First-principles data

Calculations on cubic GdYbAg2 [Fm-3m] with r²SCAN yield a Bader volume averaged over Gd sites of 19.9 Å3, a Bader volume averaged over Yb sites of 17.8 Å3 and a Bader volume averaged over Ag sites of 29.1 Å3.
Calculations on triclinic C11H8O4 [P-1] with r2SCAN+rVV10 yield a Bader volume averaged over C sites of 9.2 Å3, a Bader volume averaged over H sites of 6.0 Å3 and a Bader volume averaged over O sites of 15.3 Å3.
With r²SCAN, we obtain for orthorhombic Y2Si3 [Imm2] a Bader volume averaged over Y sites of 16.4 Å3 and a Bader volume averaged over Si sites of 24.9 Å3.
With r²SCAN, we obtain for Ca3ScNi8 [R3m] a Bader volume averaged over Ca sites of 12.2 Å3, a Bader volume averaged over Sc sites of 11.4 Å3 and a Bader volume averaged over Ni sites of 15.9 Å3.
Calculations on trigonal NiV2O6 [P-31m] with r2SCAN+U yield a Bader volume averaged over Ni sites of 8.8 Å3, a Bader volume averaged over V sites of 6.1 Å3 and a Bader volume averaged over O sites of 11.2 Å3.
With r²SCAN, we obtain for tetragonal Nb2MoSn [P4_2/mmc] a Bader volume averaged over Nb sites of 16.3 Å3, a Bader volume averaged over Mo sites of 18.2 Å3 and a Bader volume averaged over Sn sites of 20.5 Å3.
With r²SCAN, we obtain for Pd9Pt2Ag [P4/mmm] a Bader volume averaged over Pd sites of 14.8 Å3, a Bader volume averaged over Pt sites of 16.9 Å3 and a Bader volume averaged over Ag sites of 14.8 Å3.
With r2SCAN+U, we obtain for monoclinic La2MgNiO6 [C2/m] a Bader volume averaged over La sites of 17.1 Å3, a Bader volume averaged over Mg sites of 4.2 Å3, a Bader volume averaged over Ni sites of 6.4 Å3 and a Bader volume averaged over O sites of 11.5 Å3.
Calculations on cubic CoNiP [F-43m] with r²SCAN yield a Bader volume averaged over Co sites of 10.6 Å3, a Bader volume averaged over Ni sites of 10.7 Å3 and a Bader volume averaged over P sites of 13.1 Å3.
Calculations on tetragonal YAu2Zn9 [I4_1/amd] with r²SCAN yield a Bader volume averaged over Y sites of 17.3 Å3, a Bader volume averaged over Au sites of 21.7 Å3 and a Bader volume averaged over Zn sites of 14.6 Å3.
Calculations on tetragonal Ta4NiP [P4/mcc] with r²SCAN yield a Bader volume averaged over Ta sites of 15.7 Å3, a Bader volume averaged over Ni sites of 13.9 Å3 and a Bader volume averaged over P sites of 15.8 Å3.
Calculations on monoclinic V3OF11 [P2_1] with r2SCAN+U+rVV10 yield a Bader volume averaged over V sites of 6.5 Å3, a Bader volume averaged over O sites of 13.3 Å3 and a Bader volume averaged over F sites of 13.6 Å3.